Sc2CuAl (Amm2) / PET-OMAD-S (machine-learned potential) / arithmetic mean of the Voigt and Reuss shear moduli 37.91 GPa / VRH-averaged elastic modulus E 97.80 GPa / ν_H 0.290 / longitudinal sound velocity v_l (polycrystalline) 5.629 km/s / aggregate shear-wave velocity V_S 3.061 km/s / Debye characteristic temperature from elastic data 384.3 K
ZrPt2 (Immm) / SevenNet-0 (machine-learned potential) / arithmetic mean of the Voigt and Reuss shear moduli 27.08 GPa / VRH-averaged elastic modulus E 77.10 GPa / ν_H 0.423
B7N5P2 (I-4m2) / MACE-MPA-0 (machine-learned potential) (remark: doubtful: it relaxed to a cell whose proportions differ from the given one's by over 8%) / arithmetic mean of the Voigt and Reuss shear moduli 172.7 GPa / VRH-averaged elastic modulus E 432.9 GPa / stiffness matrix element C11 513.6 GPa / stiffness matrix element C12 130.3 GPa / stiffness matrix element C13 215.1 GPa / stiffness matrix element C33 487.5 GPa
In2Al2NP2As (Pm) / GGA-PBEsol / arithmetic mean of the Voigt and Reuss shear moduli 37.56 GPa / VRH-averaged elastic modulus E 97.84 GPa / largest normal-mode wavenumber at the simulation cell's Brillouin-zone center 669.3 cm-1 / Al4NP2As–In4NP2As mixing energy (Pm endmembers as reference) -45.17 meV per atom / ν_H 0.302 / H_V (empirical estimate) 5.672 GPa